H4HgK2Zn (space group I-42m, tetragonal)
functional: derived from G₀W₀@HSE06
G₀W₀ quasiparticle gap opening relative to HSE06: 1.34 eV

AlNb3O9 (space group P-6c2, hexagonal)
functional: derived from G₀W₀@HSE06
G₀W₀ quasiparticle gap opening relative to HSE06: 1.68 eV